formula  symmetry  functional  remark  formation energy per atom [eV atom⁻¹]
GaNi3Pd4  I4/mmm  r2SCAN meta-GGA  doubtful: it includes the strain energy of another functional's geometry  -0.18
TaTi5C5  C2/m  DFT (PBEsol)  -  -0.88
AgLa4Te3  P2/c  r2SCAN meta-GGA  -  -1.41
CdYbBaP2  Cmc21  r²SCAN+rVV10  -  -1.16
Ti2Ir5Ge  Pbam  r2SCAN meta-GGA  -  -0.79
PaMn2K3Se6  C2/m  r²SCAN+rVV10  -  -1.38
BiAu6Ag5  Immm  r2SCAN meta-GGA  -  -0.02
In2Ba4Se5  R-3m  r2SCAN meta-GGA  -  -1.83